Calculated properties

r2SCAN run on 8H-ZnS (P63mc) finished: density of states effective mass for electrons = 0.20 m_e, effective DOS Nc (T = 300 K) = 2.2e+18 cm⁻³, splitting between the lowest and second-lowest conduction bands = 0.43 eV, hole effective mass = 1.1 m_e, effective hole mass for density of states calculations = 1.9 m_e, effective valence band density of states (300 K) = 6.5e+19 cm⁻³; vs experimental value: ZnS (wurtzite, P63mc): hole mass = 0.6 m_e